1. MgCl$_{2}$·2H$_{2}$O (space group C2/m, monoclinic), species: H2O: r2SCAN+D3 energy given off on taking up H2O 0.84 eV per molecule, mass that the first step takes up as H2O 27.5 %
2. CdCN$_{2}$ (cadmium cyanamide) (space group R-3m, rhombohedral), species: H2O, start: crystal: r2SCAN+rVV10 energy given off on taking up H2O 1.08 eV per molecule, mass that the first step takes up as H2O 11.8 %